Computed values

beta-brass (CuZn) (space group Pm-3m), at 8 GPa; PBEsol; lattice constant a: 2.860 Å; density: 9.152 g/cm³; mean distance to the nearest neighbour: 2.477 Å; shortest distance from Zn to its first shell of neighbours: 2.477 Å; longest distance from Zn to its first shell of neighbours: 2.477 Å; change in volume: -5.019 %; vs experimental value: CuZn (CsCl type (B2), Pm-3m) at ambient pressure: a = 2.951 Å; CuZn (zhanghengite, Pm-3m) at ambient pressure: density = 8.32 g/cm³ (calculated from X-ray cell)
rhombohedral W2LiN4H3 (space group R3m, #160); vdW-DF3-opt2; calculated band gap: 1.02 eV
CuPt (space group P-6m2); PBEsol; density of states within about 0.2 eV of the Fermi level: 0.420 states/eV per atom; mean Fermi velocity: 7.488 10⁵ m/s; shear modulus (Hill average): 82.59 GPa; Young's modulus (Hill average): 221.0 GPa; elastic constant C11: 396.1 GPa; elastic constant C12: 174.2 GPa
SrCdSbH (space group P4/nmm); r2SCAN; calculated least direct gap: 0.78 eV